Simulation summary

In7Ga2 (space group P-31m) by DFT (r2SCAN) => energy of formation 0.1 eV per atom